We ran r2SCAN+rVV10 on a two-dimensional structure of chromium silicon tritelluride (#148) (1-layer slab) and found that its m_e* is 0.36 m_e.

We ran GGA-PBEsol on AgSn (#164) (at the lattice parameters of AgAl) and found that its mean nearest-neighbor separation is 2.690 angstrom and its average of the 12 shortest interatomic distances from the Sn site is 2.897 angstrom.